First-principles data

At the r2SCAN meta-GGA level, Ba2AuSi2 [C2/m] (remark: metallic, and in good metals electrons carry most of the heat) shows a bulk over shear modulus of 1.74, a longitudinal sound speed of 3.52 km/s, a transverse sound speed of 2.01 km/s, a mean sound speed of 2.23 km/s, a Debye temperature of 216 K and a minimum lattice thermal conductivity of 0.45 W/(m K).
According to r2SCAN+U, Bi2ZnCoO6 [R3] has an elastic constant (C15) of 5.9 GPa.
According to r2SCAN shifted to the HSE06 gap, Pt3TeO8 [P6_3mc] has a theoretical onset above band gap of 0.26 eV, an onset of direct absorption at 10 per μm of 2.37 eV, a direct absorption at 589 nm of 2.4 per μm and an efficiency of an ideal solar cell 0.5 μm thick by direct absorption of 23.4 %.
At the r2SCAN with HSE06 band edges level, fluorine incorporated on the oxygen sublattice (F_O) in Hf3ZrO8 [P-1] (Wyckoff position 2i (0.43, 0.35, 0.83)) (remark: further charges may be stable) shows a unpaired electrons (charge +1) of 0.00 and a unpaired electrons (charge 0) of 1.
At the HSE06 hybrid DFT level, C8H13I2NO [P2_1] shows a theoretical band gap of 3.5 eV.
According to PET-OMat-S+D3(BJ) (machine-learned potential), cobalt incorporated on the silicon sublattice (Co_Si) in B20 ruthenium monosilicide (on 1 of 16 sublattice sites) has a substitution energy of 2.5 eV.
According to r2SCAN meta-GGA, Y2Zr3Ir2 [C2/m] has a colour CIELAB (L*) of 77, a colour CIELAB (a*) of 1, a colour CIELAB (b*) of 5 and a colour CIELAB (C*) of 5.
At the DFT (PBEsol) level, Ni substituting for Co (next to 2 Ge and 2 P) in Ca2Co4Ge3P [P4mm] (12.5% Ni) shows a density of states within about 0.4 eV of the Fermi level of 0.599 states/eV per atom, a spin polarisation near the Fermi level of 3.76 %, a net spin moment of the cell of 1.498 μB and a largest spin moment on one atom of 0.453 μB.
At the SevenNet-0 (machine-learned potential) level, ScAuTe2 [R-3m] shows an elastic constant C44 of 8.90 GPa and a Poisson's ratio (Hill average) of 0.358.
At the PBEsol+D3(BJ) level, SrAu3 [R-3m] (remark: doubtful: it includes the strain energy of another functional's geometry) shows an energy of formation of -0.4 eV/atom.
At the r2SCAN+rVV10 level, Rb3AcO3 [Imma] shows an electron mass (along c) of 0.42 m_e, an electron mass (along a) of 0.50 m_e and an electron mass (along b) of 0.51 m_e.
According to HSE06 hybrid DFT, C12H12CuN2O6 [Cc] has a theoretical least direct gap of 4.18 eV.
At the r2SCAN+rVV10 level, VSb3Se8 [R-3m] (calculated at 300 K) shows a frequency below which heat is carried in 100 nm grains (50%) of 50 cm-1 and a frequency below which heat is carried in 100 nm grains (90%) of 99 cm-1.
At the r2SCAN+rVV10 with HSE06 band edges level, F-43m SiGe(110) on R-3m NaInS2(10-14), fit 2 shows a valence offset (film less substrate) of 2.54 eV and a conduction offset (film less substrate) of 0.749 eV.
At the r2SCAN meta-GGA level, a (211) slab of Pb2Ir2O7 pyrochlore (remark: may be polar) shows a surface energy of 1.4 J/m2.
At the r2SCAN meta-GGA level, BaLaMg10 [Pmmm] shows a plasma frequency of 3.41 eV, a rms Fermi velocity of 4.66 ×10⁵ m/s, a resistivity times mean free path of 21.2 ×10⁻¹⁶ Ω m², a lowest plasma frequency of 2.86 eV, a highest plasma frequency of 4.21 eV and a resistivity times mean free path along best axis of 14.6 ×10⁻¹⁶ Ω m².
At the r2SCAN+U+rVV10 level, Ni2CoBr6 [C2/m] shows a nearest neighbours (Ni–Br) of 2.55 Å and a nearest neighbours (Co–Br) of 2.58 Å.
At the r2SCAN+rVV10 level, CuIn2AsSe2 [I-4m2] shows an electrons per atom (filled shells, Cu 3d) of 9.8, a band centre from the Fermi level (filled shells, Cu 3d) of -1.73 eV, an electrons per atom (filled shells, In 5s) of 1.0, a band centre from the Fermi level (filled shells, In 5s) of -6.52 eV, an electrons per atom (filled shells, In 5p) of 1.6 and an electrons per atom (filled shells, As 4s) of 1.5.
According to r2SCAN+rVV10, NbSe2Br2 [C2/m] has an isochoric specific heat at 298 K of 0.286 J/(g K).
At the r2SCAN meta-GGA level, CoSn4 [Fdd2] shows an interband ε2 (3 eV) of 19 and an interband ε2 (5 eV) of 5.2.
At the r2SCAN meta-GGA level, Ca3Cu9Ga2 [Immm] shows an absorption of a small sphere in water (400 to 700 nm) of 27 μm²/μm³ and an absorption of a small sphere in water (700 to 1350 nm) of 4.2 μm²/μm³.
At the r2SCAN meta-GGA level, a neutral Ga vacancy in GaAl7N8 [Cm] (Ga-rich) shows a defect formation energy of 7.5 eV.
At the DFT (PBEsol) level, neutral interstitial xenon (Xe_i) in MgFeCo3O8 [R-3m] (simulation box of 26 atoms) shows a density of states within about 0.4 eV of the Fermi level of 0.524 states/eV per atom, a spin polarisation near the Fermi level of -2.40 %, a net spin moment of the cell of 5.319 μB and a largest spin moment on one atom of 3.280 μB.
At the r2SCAN+rVV10 level, Fm-3m ThN(100) on a C2/c GdNbO4(110) substrate shows a shortest distance across of 2.44 Å and an interface dipole of 0.86 eV.